Calculated properties

Compound  Space group  Method  Result
monoclinic gadolinium molybdenum oxide (GdMo₅O₈)  P2₁/c, monoclinic  r²SCAN+U  shortest Mo–O distance 2.04 Å; shortest Gd–O distance 2.31 Å
Mn3RhPt4  Cmmm  r²SCAN  shortest Mn–Pt distance 2.68 Å; shortest Mn–Rh distance 2.70 Å
OsC4O4Cl2  C2/c  r²SCAN+rVV10  shortest C–O distance 1.13 Å; shortest Os–C distance 1.90 Å; shortest Os–Cl distance 2.44 Å
tetragonal intermetallic Hf₂ZrZn₃  P4/mmm, tetragonal  r²SCAN  shortest Hf–Zn distance 2.83 Å; shortest Zr–Zn distance 2.88 Å
DyCu3Mn4O12  Im-3  r²SCAN+U  shortest Mn–O distance 1.92 Å; shortest Cu–O distance 1.96 Å; shortest Dy–O distance 2.51 Å
tetragonal intermetallic Mg₃Ga₁₂Sn  P4/mmm, tetragonal  r²SCAN  nearest-neighbour Ga–Ga distance 2.89 Å; shortest Ga–Sn distance 2.89 Å; shortest Mg–Ga distance 2.89 Å
hexagonal scandium copper germanide (Sc₃Cu₄Ge₂)  P6̄2m, hexagonal  r²SCAN  nearest-neighbour Cu–Cu distance 2.49 Å; shortest Cu–Ge distance 2.53 Å; shortest Sc–Cu distance 2.65 Å
SrSn3I8  R-3m  r²SCAN+rVV10  shortest Sn–I distance 3.19 Å; shortest Sr–I distance 3.26 Å
rhombohedral intermetallic BaMgAg₂Au₄  R3̄m, rhombohedral  r²SCAN  shortest Mg–Au distance 2.68 Å; shortest Ag–Au distance 2.80 Å; shortest Ba–Au distance 3.36 Å
Rb2Hg2IrO6  P-1  r²SCAN  shortest Ir–O distance 1.87 Å; shortest Hg–O distance 2.05 Å; shortest Rb–O distance 2.78 Å
La5Fe2Ag  I4/mcm  r²SCAN  nearest-neighbour Fe–Fe distance 2.45 Å; shortest La–Fe distance 3.01 Å; shortest La–Ag distance 3.39 Å
Ca3InGa3  C2/m  r²SCAN  nearest-neighbour Ga–Ga distance 2.56 Å; shortest In–Ga distance 2.74 Å; shortest Ca–Ga distance 3.15 Å